Computed values

DFT-HSE06 predicts that Ca<sub>2</sub>Tl<sub>3</sub>SbO<sub>6</sub> (C2/m, #12) has a calculated E<sub>gap</sub> of 1.8 eV.
r2SCAN+rVV10 predicts that CrTlP<sub>2</sub>Se<sub>7</sub> (C2, #5) has an n-type DOS effective mass of 1.1 mₑ, an effective density of states for electrons at T = 300 K of 2.7e+19 cm^-3, an energy separation to the next conduction band of the same spin of 0.05 eV, an effective mass of a hole (m*<sub>h</sub>) of 2.3 mₑ, a hole density-of-states effective mass of 3.5 mₑ and an effective density of states for holes at T = 300 K of 1.7e+20 cm^-3.